First-principles data

phosphorus trioxide (P2O3) (P21) | r2SCAN+rVV10 | unit-cell volume: 722.0 Å³ | number of formula units Z: 10